Computed values

We ran r²SCAN+rVV10 on CdZnGe2P4(110) surface [I-4, tetragonal] and found that its surface energy is 0.93 J/m2.
We ran r²SCAN+rVV10 on cobalt ditelluride(0001) surface [P-3m1, trigonal] (spin-unpolarized) and found that its surface energy is 0.34 J/m2.